According to PBE+D3(BJ), In2SbBi (space group P4mm) has a unit cell volume of 341.6 Å³, a number of atoms in the cell of 12 and a volume per atom of 28.46 Å³.

According to r2SCAN, K3Cs4Ge13 (space group P3m1) has a unit cell volume of 837.0 Å³ and a number of atoms in the cell of 20.

According to PBE, GaCoNbLi (space group F-43m) has a unit cell volume (Z = 4) of 208.5 Å³ and a volume per atom of 13.03 Å³.

According to PBEsol, W2Ta6Nb (space group Immm) has a unit cell volume (18 atoms) of 308.9 Å³.

According to LDA, Sn4CuNi2 (space group R-3m) has a unit cell volume (hexagonal axes) of 378.5 Å³, a number of atoms in the cell of 21 and a volume per atom of 18.02 Å³.

According to r2SCAN, In2Mg3Ca3 (space group P-62m) has a unit cell volume of 235.7 Å³ and a number of atoms in the cell of 8.

At the PBEsol level, TiCuO2 (space group R-3m) shows a unit cell volume (hexagonal axes) of 131.5 Å³, a number of formula units Z of 3 and a volume per atom of 10.96 Å³.

At the PET-MAD-S 1.6 (machine-learned potential) level, AgInTe2 (space group P4/mmm) shows a unit cell volume (4 atoms) of 109.2 Å³ and a volume per atom of 27.29 Å³.

At the r²SCAN+SOC level, Mo2VNb (space group Imm2) shows a unit cell volume of 124.5 Å³ and a number of formula units Z of 2.

According to PBEsol, W3V (space group Fm-3m) has a unit cell volume of 240.2 Å³ and a number of atoms in the cell of 16.

At the r2SCAN level, Al2CaTe2S2 (space group R-3m) shows a unit cell volume (hexagonal axes) of 609.2 Å³, a number of atoms in the cell of 21 and a volume per atom of 29.01 Å³.

At the vdW-DF2 level, Al6Cu2RhPt3 (space group I4mm) shows a unit cell volume of 365.5 Å³ and a number of formula units Z of 2.

According to WC, Co6MoTa (space group P4/mmm) has a unit cell volume (Z = 1) of 91.21 Å³.

At the r2SCAN level, Bi2Ag5O6 (space group P-31m) shows a unit cell volume (Z = 1) of 206.4 Å³.

According to PBEsol, Ru3Ni5Ge2Si2 (space group P3m1) has a unit cell volume (Z = 1) of 142.7 Å³ and a volume per atom of 11.89 Å³.

According to r2SCAN, ordered Ga0.8In0.2As0.2P0.8 (space group C2) has a unit cell volume of 434.9 Å³, a number of atoms in the cell of 20 and a volume per atom of 21.75 Å³.

At the r²SCAN+SOC level, Ga2CuAuTe4 (space group I-42m) shows a unit cell volume of 458.6 Å³ and a number of formula units Z of 2.

At the PBEsol level, Ga5FeZr (space group P4/mmm) shows a unit cell volume of 109.7 Å³, a number of atoms in the cell of 7 and a volume per atom of 15.67 Å³.

According to HSE06+D3, VCu2Te2 (space group I-42d) has a unit cell volume (20 atoms) of 415.4 Å³.

According to PET-OMat-S (machine-learned potential), TaSiC2 (space group P3m1) has a unit cell volume (Z = 1) of 49.68 Å³.

According to PW91, GeSi2 (space group P3m1) has a unit cell volume of 128.9 Å³, a number of atoms in the cell of 6 and a volume per atom of 21.49 Å³.

According to PET-OMAD-S (machine-learned potential), BSb (space group F-43m) has a unit cell volume of 142.5 Å³ and a number of atoms in the cell of 8.

According to PBEsol, InGa2AsSb2 (space group I-4m2) has a unit cell volume of 274.5 Å³ and a number of formula units Z of 2.

At the r²SCAN+rVV10 level, AlLiSiTe4 (space group Pm) shows a unit cell volume of 213.0 Å³ and a number of formula units Z of 1.